Simulation summary

AuAlS2 in I-42d, no. 122 / GGA-PBEsol / cell volume (16 atoms) 326.6 Å³
Sc3GaGe in Cmmm, no. 65 / r²SCAN / unit-cell volume 405.2 Å³ / number of atoms in the cell 20